Computed values

Within DFT-PBEsol, tetragonal Cd₂SeS (No. 115) is found to have a unit-cell volume of 105.9 Å³, a number of formula units Z of 1 and a volume per atom of 26.48 Å³.
ceria (cerium(IV) oxide) (No. 225) was studied in CHGNet 0.3.0 (machine-learned potential), where its volume of the unit cell (Z = 4) equals 163.3 Å³ and its volume per atom equals 13.61 Å³.
orthorhombic PtCo₃B₂ (No. 42) was studied in DFT-PBEsol, where its conventional cell volume equals 224.1 Å³ and its number of formula units Z equals 4.
monoclinic Fr₂Na₃Br₅ (No. 12) was studied in DFT-PBEsol, where its unit cell volume equals 702.0 Å³ and its number of formula units Z equals 2.
Within r2SCAN+rVV10, TiOSe (P213) is found to have a volume of the conventional unit cell (Z = 4) of 169.6 Å³.
Within r2SCAN+U, orthorhombic CuFeSiO₄ (No. 74) is found to have a cell volume V of 279.7 Å³ and a number of atoms in the cell of 28.
Within DFT-PBEsol, cubic Pb₄SO₃ (No. 215) is found to have a volume of the unit cell of 193.4 Å³, a number of formula units Z of 1 and a volume per atom of 24.18 Å³.
alpha-molybdenum diboride was studied in PET-OMAD-S (machine-learned potential), where its cell volume (Z = 1) equals 25.89 Å³.
Within r2SCAN+rVV10, monoclinic K₂PbHgI₄ (No. 12) is found to have a volume of the conventional unit cell of 645.4 Å³ and a number of atoms in the cell of 16.
Cu2Al (P-3m1) was studied in SevenNet-l3i5 (machine-learned potential), where its conventional cell volume equals 75.61 Å³ and its number of formula units Z equals 2.
rhombohedral PdSnSe₂ (No. 166) was studied in DFT-r2SCAN, where its conventional cell volume (hexagonal axes, 12 atoms) equals 256.1 Å³.
orthorhombic Cr₅Fe (No. 65) was studied in DFT-r2SCAN (remark: doubtful: two programs disagree under PBEsol), where its unit-cell volume (12 atoms) equals 150.1 Å³.